Simulation summary

Calculations on orthorhombic MgGeN2 in Pna21, No. 33 with r²SCAN yield a wavenumber ν̃ of the most intense IR line of 617 1/cm, an integrated IR intensity (strongest peak) of 728 km/mol, a total intensity of the IR-active modes of 3627 km/mol and a max. polar LO freq. of 834 1/cm.
With PBEsol+U, we obtain for Ba2Cu2FeF12 in P-1, No. 2 a wavenumber ν̃ of the most intense IR line of 414 1/cm, an integrated IR intensity (strongest peak) of 558 km/mol, a total intensity of the IR-active modes of 4087 km/mol and a max. polar LO freq. of 682 1/cm.
With r2SCAN+U and HSE06, we obtain for FeRhTeO6 in P42nm, No. 102 a wavenumber ν̃ of the most intense IR line of 634 1/cm, an integrated IR intensity (strongest peak) of 2001 km/mol, a total intensity of the IR-active modes of 7278 km/mol and a max. polar LO freq. of 752 1/cm.
Calculations on HfZr3Se8 in R-3m, No. 166 with r2SCAN+rVV10 and r2SCAN yield a wavenumber ν̃ of the most intense IR line of 110 1/cm, an integrated IR intensity (strongest peak) of 6091 km/mol, a total intensity of the IR-active modes of 6588 km/mol and a max. polar LO freq. of 263 1/cm.
Calculations on ZrP2Se6 in R3, No. 146 with r2SCAN+rVV10 and r2SCAN yield a wavenumber ν̃ of the most intense IR line of 435 1/cm, an integrated IR intensity (strongest peak) of 1123 km/mol, a total intensity of the IR-active modes of 2728 km/mol and a max. polar LO freq. of 498 1/cm.
Calculations on B2S3 in P21/c with r2SCAN+rVV10 and r2SCAN yield a wavenumber ν̃ of the most intense IR line of 771 1/cm, an integrated IR intensity (strongest peak) of 762 km/mol, a total intensity of the IR-active modes of 2621 km/mol and a max. polar LO freq. of 1045 1/cm.
With r²SCAN, we obtain for Ba3ZrSn2O9 in P-3m1, No. 164 a wavenumber ν̃ of the most intense IR line of 253 1/cm, an integrated IR intensity (strongest peak) of 5056 km/mol, a total intensity of the IR-active modes of 14334 km/mol and a max. polar LO freq. of 739 1/cm.
Calculations on CsFeCl4 in Pnma with r2SCAN+U+rVV10 and HSE06 yield a wavenumber ν̃ of the most intense IR line of 372 1/cm, an integrated IR intensity (strongest peak) of 198 km/mol, a total intensity of the IR-active modes of 696 km/mol and a max. polar LO freq. of 415 1/cm.